Calculated properties

Compound, Symmetry, Functional, Result
BiSr5PO2, #8, mBEEF, conventional cell volume 510.3 Å³; number of formula units Z 2
PtTa, #129, LAK, conventional cell volume (4 atoms) 69.22 Å³
LiAlO2, P41212, DFT (PBEsol), conventional cell volume (16 atoms) 167.7 Å³
Nb4CN4, #87, DFT (PBE), conventional cell volume (Z = 2) 211.9 Å³
FeBa2F6, #139, r²SCAN+U, conventional cell volume (Z = 2) 276.3 Å³
MnPtNi2, C2/m, DFT (PBE), conventional cell volume (8 atoms) 103.4 Å³
B3AlPSb3, #160, MACE-MPA-0 (machine-learned potential), "conventional cell volume (hexagonal axes, 24 atoms) 451.1 Å³"
Pb3Sr, #166, DFT (PBEsol), conventional cell volume (hexagonal axes) 1100 Å³; number of formula units Z 9